MACE-MPA-0 (machine-learned potential) predicts that Hf2Ir2CoNiAl2 (P-4m2, tetragonal) has a volume of the conventional unit cell of 120.1 Å³ and a number of atoms in the cell of 8.

PET-MAD-S 1.6 (machine-learned potential) predicts that monoclinic Cu2SiS3 (Cc, monoclinic) has a volume of the conventional unit cell (24 atoms) of 418.4 Å³.